First-principles data

* PdLa$_4$PTe$_2$ in No. 10: r2SCAN+rVV10 mean imaginary dielectric constant ε₂ due to interband transitions at wavelengths of 800 to 2500 nm 15
* AuRhV in No. 63: r2SCAN mean imaginary dielectric constant ε₂ due to interband transitions at wavelengths of 800 to 2500 nm 38